Within r2SCAN with HSE06 band edges, Se on Cl's site in Hg2P3Cl in C2/c (in the growth that favours it most) is found to have a formation energy with Fermi level in mid gap of 0.61 eV.

Within r²SCAN, La2FeCoGe2C in Cm is found to have a largest spin moment within a sphere of 1.77 μB.

spinel CoRh2O4 was studied in r2SCAN+U, where its bulk modulus equals 201 GPa.

Within HSE, a palladium substitutional on nickel (PdNi) (site 2 of 3) in Ba6Ni5O15 in R32 (substitution level 1/5) (remark: doubtful: it includes the strain energy of another functional's geometry) is found to have a substitution energy of 1.10 eV.

Within HSE, Ca4H6BrCl in C2/m (-3% uniaxial strain along [010]) is found to have a lattice constant a of 15.10 Å, a lattice constant b of 3.763 Å, a lattice constant c of 6.829 Å, a density of 2.690 g/cm³, a mean distance to the nearest neighbour of 2.391 Å and a shortest distance from Cl to its first shell of neighbours of 3.010 Å.

MnFe3V2(PO4)6 in P1 was studied in r2SCAN+U, where its field gradient Vzz (Mn) equals -8.64 ×10²¹ V/m², its field gradient's asymmetry (Mn) equals 0.22, its quadrupole coupling size (Mn) equals 69.0 MHz and its highest NQR line (Mn) equals 20.5 MHz.

Sr3V2O6 in P-1 was studied in r2SCAN+U, where its shear modulus equals 51.2 GPa, its Young's modulus equals 135 GPa, its Poisson ratio equals 0.32, its density equals 5.25 g/cm³, its hydrostatic bulk modulus equals 121 GPa and its universal anisotropy index equals 2.0.

MgAg2GeSe4 in C2 was studied in HSE, where its median energy of the optical transitions equals 5.994 eV.